HISS gives full-Heusler VMn₂Si (under 7.5 GPa) (remark: without LO-TO splitting) a top zone-centre optical mode of 413 1/cm.